PW91 gives Hg<sub>4</sub>TeSe<sub>2</sub>S (P-42m, No. 111) a unit cell volume of 254.4 Å³ and a number of formula units Z of 1.
rVV10 gives VPtTe<sub>3</sub>S (P3m1, No. 156) a unit cell volume (Z = 1) of 150.4 Å³.
DFT (PBEsol) gives Pd<sub>2</sub>RbCs<sub>3</sub>Te<sub>4</sub> (C2, No. 5) a unit cell volume of 727.9 Å³ and a number of formula units Z of 2.
r2SCAN meta-GGA predicts that NbWO4 (P-421m) has a unit cell volume of 138.5 Å³, a number of atoms in the cell of 12 and a volume per atom of 11.54 Å³.
SevenNet-l3i5 (machine-learned potential) predicts that Pd<sub>3</sub>K<sub>2</sub>Se<sub>4</sub> (Fmmm, No. 69) has a unit cell volume of 991.8 Å³, a number of atoms in the cell of 36 and a volume per atom of 27.55 Å³.
SevenNet-0+D3(BJ) (machine-learned potential) predicts that KTaO3 (Cmmm) has a unit cell volume (Z = 4) of 271.0 Å³.
MACE-MPA-0+D3(BJ) (machine-learned potential) predicts that lithium oxide (Li<sub>2</sub>O) (P4<sub>2</sub>/mnm, No. 136) has a unit cell volume of 55.60 Å³, a number of formula units Z of 2 and a volume per atom of 9.266 Å³.
r2SCAN meta-GGA gives NiPt2P6 (Pnnm) a unit cell volume (18 atoms) of 276.3 Å³ and a volume per atom of 15.35 Å³.
r2SCAN+D3(BJ) gives Al<sub>3</sub>RhRu<sub>2</sub> (P4/mmm, No. 123) a unit cell volume of 78.32 Å³ and a number of atoms in the cell of 6.
PET-OMat-S (machine-learned potential) predicts that Ni<sub>3</sub>CoSi<sub>8</sub> (C2/m, No. 12) has a unit cell volume (Z = 2) of 314.5 Å³ and a volume per atom of 13.10 Å³.
DFT (PBEsol) gives AlKSe<sub>2</sub> (R-3m, No. 166) a unit cell volume (hexagonal axes) of 281.6 Å³ and a number of formula units Z of 3.
DFT (PBE) predicts that Sn<sub>2</sub>Na<sub>6</sub>S<sub>7</sub> (C2/c, No. 15) has a unit cell volume of 1543 Å³ and a number of formula units Z of 4.
HISS gives CuNiRuTa (Pmmm, No. 47) a unit cell volume of 52.10 Å³, a number of atoms in the cell of 4 and a volume per atom of 13.03 Å³.
rev-vdW-DF2 predicts that Tl2PdClBr3 (Amm2) has a unit cell volume (Z = 2) of 468.8 Å³.
AM05 predicts that Rh<sub>3</sub>HfB (Pm-3m, No. 221) has a unit cell volume (5 atoms) of 67.34 Å³ and a volume per atom of 13.47 Å³.
DFT (PBE) gives Zn<sub>2</sub>Cr (P6/mmm, No. 191) a unit cell volume (Z = 1) of 43.14 Å³.
DFT (PBE) predicts that VPtRu<sub>3</sub>Si<sub>5</sub> (P4mm, No. 99) has a unit cell volume of 130.7 Å³ and a number of atoms in the cell of 10.
WC predicts that BVO (BiVO<sub>4</sub>) (P-4m2, No. 115) has a unit cell volume (Z = 1) of 70.28 Å³ and a volume per atom of 11.71 Å³.
r2SCAN+D3(BJ) predicts that Pt<sub>2</sub>TiSe<sub>6</sub> (R-3, No. 148) has a unit cell volume (hexagonal axes, Z = 3) of 595.1 Å³ and a volume per atom of 22.04 Å³.
r2SCAN meta-GGA gives Co<sub>2</sub>ZrSc (Fm-3m, No. 225) a unit cell volume of 255.8 Å³, a number of atoms in the cell of 16 and a volume per atom of 15.99 Å³.
HSE06 hybrid DFT gives CuTl<sub>2</sub>F<sub>6</sub> (I-4m2, No. 119) a unit cell volume (Z = 2) of 312.7 Å³ and a volume per atom of 17.37 Å³.
r2SCAN meta-GGA predicts that RbPbRhF6 (F-43m) has a unit cell volume (36 atoms) of 529.4 Å³.
BEEF-vdW predicts that Mo<sub>2</sub>CrV<sub>2</sub> (I4mm, No. 107) has a unit cell volume (10 atoms) of 139.8 Å³.
DFT (PBE) gives WZrO<sub>5</sub> (I4mm, No. 107) a unit cell volume of 277.1 Å³ and a number of formula units Z of 2.
DFT (PBEsol) predicts that MnMg<sub>6</sub>As<sub>2</sub> (P-62c, No. 190) (remark: not the ground state) has a unit cell volume of 358.7 Å³ and a number of atoms in the cell of 18.
MACE-MPA-0 (machine-learned potential) predicts that Hg<sub>5</sub>ZnS<sub>2</sub>Te<sub>4</sub> (P3m1, No. 156) has a unit cell volume of 389.8 Å³, a number of atoms in the cell of 12 and a volume per atom of 32.48 Å³.
GFN1-xTB (tight binding) predicts that R8 germanium (R-3, No. 148) has a unit cell volume (hexagonal axes, 24 atoms) of 538.1 Å³.
r2SCANh gives Sc<sub>5</sub>AsS<sub>6</sub> (P1, No. 1) a unit cell volume (Z = 1) of 255.4 Å³.
r2SCAN meta-GGA gives AlB2-type TiB2 (P6/mmm) a unit cell volume of 25.62 Å³ and a number of formula units Z of 1.
r2SCAN meta-GGA gives Al<sub>3</sub>Ga<sub>2</sub>InSb<sub>6</sub> (R3, No. 146) a unit cell volume (hexagonal axes, 36 atoms) of 1086 Å³.
HSE06 hybrid DFT predicts that Cd3HgZn2Te6 (Cm) has a unit cell volume of 794.3 Å³ and a number of formula units Z of 2.
r2SCAN meta-GGA gives Au2PdIn (F-43m) a unit cell volume (Z = 4) of 280.2 Å³.